DFT results

Task: estimate the PBEsol+DMFT result for Ni6InO8 in Fm-3m.
Answer: maximum long-time d-shell magnetic moment in the paramagnetic phase 1.667 μ_B and largest unscreened (instantaneous) d-shell local moment 1.783 μ_B

Q: What does DFT (r2SCAN) give for SrCa3S4 in Cmmm (at 300 K)?
A: The frequency at 50% cumulative lattice thermal conductivity for 100 nm grains is 108 cm⁻¹ and the frequency at 90% cumulative lattice thermal conductivity for 100 nm grains is 205 cm⁻¹.

Q: What does DFT (r2SCAN) give for Sc4Ru3Sn in R-3m?
A: The λ at the reflectance dip is 440 nm and the R at the reflectance dip is 40 %.

Task: estimate the r2SCAN+U result for Ag2Cu2F5 in Imma.
Answer: number of 4d electrons per silver atom in filled states 9.9, VBM-referenced center of mass of the occupied Ag 4d partial DOS -2.05 eV, number of 3d electrons per copper atom in filled states 9.4, VBM-referenced center of mass of the occupied Cu 3d partial DOS -3.30 eV, number of 2p electrons per fluorine atom in filled states 5.7 and VBM-referenced center of mass of the occupied F 2p partial DOS -5.06 eV

Task: estimate the vdW-DF3-opt2 result for ScLa2 in I4/mmm.
Answer: N(E) within ~0.2 eV of EF 1.774 states/eV per atom

Q: What does r2SCAN shifted to the HSE06 gap give for K2CeCu2S4 in C2/m?
A: The refractive index n (λ → ∞) is 2.51, the electronic part of the relative permittivity (εel) is 6.29, the RI at 589 nm is 3.05, the birefringence in the long-wavelength limit is 0.564, the Δn at 589 nm is 1.347 and the direct optical absorption onset E_onset at 1 μm⁻¹ is 1.50 eV.

Task: estimate the DFT (r2SCAN) result for Sr3Cu2Cd2P4 in P-3m1.
Answer: density-of-states mass of conduction electrons 1.3 m₀, CB effective density of states at 300 K 3.5e+19 cm^-3, E_CB2 − E_CB1 0.20 eV, mh* 0.32 m₀, valence band DOS mass 0.78 m₀ and effective valence band density of states (300 K) 1.7e+19 cm^-3

Task: estimate the DFT (r2SCAN) result for AuGeP in C2.
Answer: average electron effective mass 0.26 m₀

Q: What does GW (G₀W₀@HSE06) give for Ag2HfSeO6 in Fm-3m (on the lattice of Ag2HfTeO6)?
A: The computed band gap is 2.66 eV.

Q: What does r2SCAN0 give for Ba2ZnSi2O7 in C2/c?
A: The computed minimum direct band gap is 7.23 eV.

Q: What does DFT (r2SCAN) give for Sr2InSbO6 in P21/c?
A: The linear strain along a (%) per 1% increase in volume is 0.30, the percent change in lattice parameter b per 1% change in volume is 0.36 and the Δc/c (%) per 1% ΔV/V is 0.32.

Task: estimate the SCAN+rVV10 result for SiO2 in Cc (+0.75% biaxial strain in the (001) plane) (remark: doubtful).
Answer: hole effective mass mh* harmonically averaged over directions 2.465 m₀

Q: What does BEEF-vdW give for Ta3WAs4 in C2?
A: The E_form is -0.30 eV per atom.

Q: What does hybrid DFT (HSE06) give for Mg2PbSe4 in I-42m (remark: without LO-TO splitting)?
A: The ω_max(Γ) is 277 cm⁻¹.

Q: What does DFT (r2SCAN) give for HfZr3As2P2 in P3m1?
A: The mean atomic volume is 19.3 Å³/atom.

Task: estimate the hybrid DFT (HSE06) result for a Ta-for-Zr substitution adjacent to a native O interstitial (Ta_{Zr}–O_{i}) in m-ZrO2 (remark: Ta_Zr–O_i(-2) is lower with its parts further apart).
Answer: magnetic moment (q = -2) 1 μ_B

Q: What does DFT (r2SCAN) give for Th2CoAu in P21/m?
A: The hyperbolic window width is 0.00 eV and the average interband ε₂ between 800 and 2500 nm is 49.

Q: What does DFT (r2SCAN) give for RaB12H12 in P31c?
A: The computed minimum direct band gap is 6.13 eV and the computed fundamental gap including spin–orbit effects is 6.10 eV.

Task: estimate the DFT (r2SCAN) result for LaPd3Ge in Cmcm.
Answer: average net Bader charge per La atom 1.64 e, average net Bader charge per Pd atom -0.58 e and average net Bader charge per Ge atom 0.11 e

Task: estimate the SevenNet-l3i5 (machine-learned potential) result for Ti4Co2AgIn4 in P2/m.
Answer: VRH shear modulus G 28.89 GPa, Hill Young's modulus EH 78.38 GPa, Hill-averaged Poisson ratio 0.357, polycrystalline longitudinal elastic wave velocity vl 4.201 km/s, transverse sound velocity vt of the polycrystalline aggregate 1.983 km/s and θD from the mean sound velocity 253.5 K

Q: What does r2SCAN+rVV10 with HSE06 band edges give for a Mg-for-Al substitution (MgAl) in Ag2InAlTe4 in I-4 (in the growth that favours it most)?
A: The formation energy in the 0 charge state with the Fermi level at the valence band maximum is 0.93 eV and the formation energy in the -1 charge state with the Fermi level at the valence band maximum is 0.97 eV.

Task: estimate the r2SCAN with spin–orbit coupling result for LiMgN in Pnma.
Answer: VB spin splitting 0.00 meV, α (VB spin splitting) 0.00 eV Å, conduction-band spin splitting Δc 0.00 meV and conduction-band spin-splitting coefficient α 0.00 eV Å

Q: What does DFT (r2SCAN) give for KBi(CO3)2 in C2/c?
A: The mean atomic volume is 13.9 Å³/atom.

Task: estimate the DFT (r2SCAN) result for WPd6Au in P4/mmm.
Answer: incompressibility 200 GPa

Task: estimate the HSE06 with spin–orbit coupling result for MgHg3S4 in P-43m.
Answer: number density of carriers of each sign without doping at 900 K 1e+16 cm^-3

Q: What does r2SCAN with HSE06's shift give for amorphous Zr–Hf–La–O (13.7 at.% Zr, 10.9 at.% Hf, 10.5 at.% La and 64.9 at.% O) (remark: a learned potential made the glass)?
A: The computed E_Tauc is 5.209 eV and the refractive index at a wavelength of 633 nm is 2.144.

Task: estimate the DFT-PBEsol result for TaPd2Ni in P4/mmm (-3.6% biaxial strain in the (001) plane, other dimensions held).
Answer: computed band gap 0.00 eV

Task: estimate the DFT (r2SCAN) result for BaRh6Bi4 in P-6m2.
Answer: N(EF) 0.51 per eV per atom

Task: estimate the r2SCAN+rVV10 result for Cu2SiTe3 in Cc (at 300 K).
Answer: lattice thermal conductivity (κl) along [100] 7.2 W/(m K), κL along b 6.8 W/(m K) and c-axis lattice thermal conductivity 7.0 W/(m K)

Q: What does hybrid DFT (HSE06) give for TaPt in P4/nmm (+3% biaxial strain in the (100) plane)?
A: The lowest q = 0 optical phonon frequency ν_opt (minus sign if imaginary) is 108.5 cm⁻¹.

Q: What does r2SCAN with spin–orbit coupling give for Cu2ZnSiTe2Se2 in Fmm2 (remark: The undoped crystal's own electrons and holes change the coefficient by 10 μV/K or more up to 10¹⁹ per cm³ at 600 K and up to 10¹⁹ at 900 K, and the second set's often at heavier doping and lower temperature too. Those values, of which some even have their sign reversed, hang on the gap, and on giving electrons and holes the same relaxation time. r2SCAN usually makes a gap too narrow. HSE06 gives these bands a gap of 0.85 eV)?
A: The thermopower S (undoped, c direction, 300 K) is -159 uV/K, the thermopower S (undoped, c direction, 600 K) is -129 uV/K and the thermopower S (undoped, c direction, 900 K) is -127 uV/K.

Task: estimate the DFT (r2SCAN) result for FeIr2Ge4 in C2/m.
Answer: N(EF) 0.31 per eV per atom